{"compound": "Ti2Pb2O5", "space_group": "Pmmm", "method": "MACE-MPA-0 (machine-learned potential)", "unit cell volume (9 atoms) [Å³]": 125.8}
{"compound": "ZnBa2Si3", "space_group": "P-6m2", "method": "r2SCAN+rVV10", "unit cell volume [Å³]": 154.6, "number of atoms in the cell": 6, "volume per atom [Å³]": 25.76}
{"compound": "GeH", "space_group": "P-3m1", "method": "rev-vdW-DF2", "unit cell volume (4 atoms) [Å³]": 70.87}
{"compound": "Mg5TiZr4", "space_group": "P4/mmm", "method": "PET-OMAD-S (machine-learned potential)", "unit cell volume [Å³]": 205.6, "number of formula units Z": 1, "volume per atom [Å³]": 20.56}
{"compound": "PdAg3PtNb", "space_group": "P1", "method": "DFT (PBEsol)", "unit cell volume (Z = 2) [Å³]": 192.0}
{"compound": "InHg2CuSe4", "space_group": "I-42m", "method": "HSE06 hybrid DFT", "unit cell volume [Å³]": 433.4, "number of atoms in the cell": 16, "volume per atom [Å³]": 27.09}
{"compound": "Cu2Co", "space_group": "C2/m", "method": "EAM (force field)", "unit cell volume (12 atoms) [Å³]": 139.1, "volume per atom [Å³]": 11.59}
{"compound": "BiSc2S", "space_group": "R-3m", "method": "MACE-MPA-0 (machine-learned potential)", "unit cell volume (hexagonal axes, Z = 3) [Å³]": 263.1}
{"compound": "AlAgMgCaS4", "space_group": "I-4", "method": "r2SCAN meta-GGA", "unit cell volume [Å³]": 380.7, "number of atoms in the cell": 16, "volume per atom [Å³]": 23.80}
{"compound": "Mg2AlBiO6", "space_group": "R3", "method": "r2SCAN meta-GGA", "unit cell volume (hexagonal axes, 30 atoms) [Å³]": 317.3, "volume per atom [Å³]": 10.58}
{"compound": "Sn8NiRu", "space_group": "I-4c2", "method": "SevenNet-0 (machine-learned potential)", "unit cell volume [Å³]": 931.8, "number of atoms in the cell": 40}
{"compound": "Ti3N", "space_group": "R-3m", "method": "r2SCAN meta-GGA", "unit cell volume (hexagonal axes) [Å³]": 163.9, "number of formula units Z": 3}